Calculated properties

Formula, Space group, measured, Functional, Bulk modulus B [GPa]
Pd6BP, R-3, -, r²SCAN, 161
Pb3(PO4)2, C2/c, "Pb3(PO4)2 (trigonal high-pressure phase, R-3m): bulk modulus 43.93 GPa (298 K, fit to data at 1.8-6 GPa, extrapolated to zero pressure, compression)", r²SCAN, 42
Sc6PTe5, C2/m, -, r²SCAN, 64
MoPd2Ag, P4/mmm, -, r²SCAN, 176
PdRhTe4, P2/m, -, r2SCAN+rVV10, 60
CdS2O7, P2_1/c, -, r²SCAN, 21
majindeite (Mg2Mo3O8), -, -, r2SCAN+U, 179
TaVSi4, P6_422, -, r²SCAN, 189
Ag2SnTe2Se, Cmc2_1, -, r2SCAN+rVV10, 45
Fe2Co2Al7, C2/m, -, r²SCAN, 137
Hf2NiGe, P2_1/m, -, r²SCAN, 153
YHg, Pm-3m, -, r²SCAN, 73
Ba5Ag2Zn, I4/mcm, -, r²SCAN, 17
MoCrRhIr, Pmmm, -, r²SCAN, 248
InCrZrS3, Cmcm, -, r²SCAN, 43
Zn6Ga2Al, P-1, -, r²SCAN, 79